First-principles data

* triclinic C₂₂H₁₈Cu₄I₄N₄S₂ (space group P1̄): r²SCAN+rVV10 G 6.8 GPa, Young's modulus 17.3 GPa, ν 0.28, density 2.79 g/cc, bulk modulus 11.2 GPa, universal elastic anisotropy index 4.2
* tetragonal B₂BeCN₄ (space group I4̄2m): r2SCAN G 357 GPa, Young's modulus 807 GPa